When Te on Sb's site in BaSb2Se4 (P21/c) (site 4e at 0.01 0.51 0.36) is calculated with DFT-HSE06, the (-/+) level relative to the valence band maximum is 0.93 eV and the (-/+) level's depth below the conduction band minimum is 0.72 eV. We ran r2SCAN+U on tetragonal TaMnMgO₆ (P4₂nm, no. 102) and found that its partial DOS of Mn 3d states at E_F per eV and Mn atom is 0.18, its partial DOS of Ta 5d states at E_F per eV and Ta atom is 0.023 and its partial DOS of O 2p states at E_F per eV and O atom is 0.45. When In2SbAs (P-4m2) is calculated with r2SCAN+rVV10, the shear modulus is 25 GPa and the elastic modulus (E) is 64 GPa. We ran DFT-r2SCAN on interstitial H in WNiP2 (P63/mmc) and found that its binding energy (BE) of one additional H atom is -0.97 eV, its relaxation volume Ω_rel of an interstitial hydrogen atom is 2.7 Å^3 and its change in total magnetization of the cell upon insertion of one H atom is 0.00 Bohr magnetons.